First-principles data

MgCdBr₄ (space group R3̄m) | r²SCAN+rVV10 | electron effective mass: 0.37 m₀
BiSb3S2Se2Te2 (space group Pm) | HSE06+D3 | a-axis lattice constant: 7.059 Å | lattice parameter b: 4.070 Å | unit-cell parameter c: 10.43 Å | ρ: 6.034 g/cc | average nearest-neighbor distance: 2.767 Å | conventional-cell β: 105.1 deg
KBi5S8 (space group Cm) | DFT-HSE06 | calculated lowest direct bandgap: 1.80 eV | ρ: 5.26 g/cc
Sc₂WC₂ (space group C2/c) | DFT-r2SCAN | unscreened Drude plasma energy: 3.10 eV | smallest eigenvalue of the unscreened plasma frequency tensor: 2.81 eV | lowest plasmon frequency: 16.81 eV | solar-weighted absorptance of an optically thick sample: 52 % | T_lum (film thickness 10 nm): 44 % | spectral width of the indefinite-permittivity range: 0.00 eV
Dy₂Al (space group Pnma) | DFT-r2SCAN | Drude plasma frequency: 2.44 eV | Fermi velocity v_F (rms): 2.86 ×10⁵ m/s | interconnect figure of merit ρλ: 24.6 ×10⁻¹⁶ Ω m² | lowest Drude plasma frequency: 2.12 eV | plasma frequency along the direction where it is highest: 2.77 eV | resistivity × MFP along the best axis: 20.2 ×10⁻¹⁶ Ω m²
C4H10Cl2NOP (space group P21/c) | r²SCAN+rVV10 | electron effective mass: 18.00 m₀
V₂CoPt₈ (space group C2/m) | DFT-r2SCAN | magnitude of the V spin magnetic moment with spin-orbit coupling: 1.07 Bohr magnetons | magnitude of the Co spin magnetic moment with spin-orbit coupling: 2.20 Bohr magnetons | total spin moment (SOC included): 0.44 μB per formula unit
Ba₂NiMnClF₇ (space group P2₁/m) | r²SCAN+U | electron effective mass along [010]: 11 m₀ | electron m* at 5° relative to the a–b plane normal: 16 m₀ | electron effective mass in a direction tilted 5 degrees from the a axis: 37 m₀